Computed values

1. Ni(BrO3)2 (space group P2_1): r2SCAN+U E_f -0.19 eV per atom
2. CsAgThTe3 (space group Cmcm): r2SCAN+rVV10 E_f -1.21 eV per atom